Computed values

CuAg3 (C2/m) by r2SCAN meta-GGA -> E_above_hull 57 meV per atom, cohesive energy 3.07 eV atom⁻¹, density of states at the Fermi level 0.27 per eV per atom, γ_bare 2.52 mJ/(mol K²), calculated density 10.15 g/cc
Sr3Ag3Au2 (Cmcm) by r2SCAN meta-GGA -> E_above_hull 26 meV per atom, cohesive energy 3.11 eV atom⁻¹, density of states at the Fermi level 0.37 per eV per atom, γ_bare 7.04 mJ/(mol K²), calculated density 7.60 g/cc, formation energy E_f calculated with spin–orbit coupling (SOC) -0.501 eV atom⁻¹
Nb12RuIn3 (Pmmm) by r2SCAN meta-GGA -> E_above_hull 13 meV per atom, cohesive energy 5.78 eV atom⁻¹, density of states at the Fermi level 0.85 per eV per atom, γ_bare 32.0 mJ/(mol K²), calculated density 8.88 g/cc
ZrNi4Au (F-43m) by r2SCAN meta-GGA -> E_above_hull 0.0 meV per atom, cohesive energy 5.05 eV atom⁻¹, density of states at the Fermi level 0.46 per eV per atom, γ_bare 6.54 mJ/(mol K²), calculated density 11.15 g/cc, formation energy E_f calculated with spin–orbit coupling (SOC) -0.439 eV atom⁻¹